hexagonal GaTe [P6₃/mmc, #194], negative charge carriers (e⁻)
functional: HSE06 + SOC
peak relaxation-time-normalized power factor at 300 K: 7.0 ×10¹⁰ W/(m K² s)
peak relaxation-time-normalized power factor at 600 K: 20 ×10¹⁰ W/(m K² s)
peak relaxation-time-normalized power factor at 900 K: 33 ×10¹⁰ W/(m K² s)

Mg₁₅Sb (magnesium antimonide) [P-6m2, #187], neutral vacancy on the Mg sublattice (site 5 of 5), 48 atoms per supercell
functional: MN15-L
average DOS within approximately ±0.4 eV of the Fermi level: 0.365 states/eV per atom

Hg(IO₃)₂ [P2₁, #4]
functional: r2SCAN+rVV10
B0: 37 GPa

MnPd₆Au₂ intermetallic [C2/m, #12]
functional: r2SCAN meta-GGA
magnetic moment on the manganese atom: 4.24 μ_B
magnetic moment on the gold atom: 0.04 μ_B

ordered Sr₂AlGeAs₀.₅P₀.₅ [Pm, #6]
functional: mTASK
median energy of optical excitations: 3.838 eV

Yb(SeO₃)F [P2₁/c, #14]
functional: HSE06 hybrid DFT
calculated min. direct gap: 4.01 eV

BaRh₂Sb₂ (barium rhodium antimonide) [I4/mmm, #139]
functional: r2SCAN meta-GGA
volume: 25 A^3/atom

MnIn₂Ga₈HfF₃₆ [C2, #5]
functional: r2SCAN meta-GGA
formation energy per atom: -3.0 eV/atom

Li₂ScMnS₄ (lithium scandium manganese sulfide) [P2/m, #10], Sc-site Ti, sublattice concentration 1/4
functional: HSE06 hybrid DFT
ΔE_sub: 0.8 eV

Sr₂Ni₂In intermetallic [Immm, #71]
functional: r2SCAN meta-GGA
net magnetization: 0.0 μB/atom

CsPa2S5 [Immm]
functional: r2SCAN+rVV10
bandgap calculated with spin–orbit coupling (SOC): 0.00 eV

LaAg₂CuF₈ (lanthanum silver copper fluoride) [P-1, #2]
functional: r2SCAN meta-GGA
second-order elastic constant C11: 103 GPa
second-order elastic constant C12: 53.5 GPa
second-order elastic constant C13: 56.3 GPa
second-order elastic constant C22: 92.2 GPa
second-order elastic constant C23: 59.5 GPa
second-order elastic constant C33: 89.5 GPa